At the r2SCAN level, LuScO3 (P63cm) shows a lattice mismatch strain on GaN(0001) (best symmetry-preserving match) of 4.7 %, a minimal coincident interface area (MCIA) with GaN(0001) at 2% tolerance of 219 Å², an epitaxial strain on GaN(0001) (best simple symmetry-preserving lattice match) of 4.7 % and an in-plane strain for the best simple epitaxial match to (0001)-oriented GaN of 4.7 %.